Computed values

DFT (r2SCAN) predicts that sodium thorium lead arsenide (NaTh3PbAs3) (space group Pm-3m) has a cell volume V of 234.0 Å³ and a number of atoms in the cell of 8.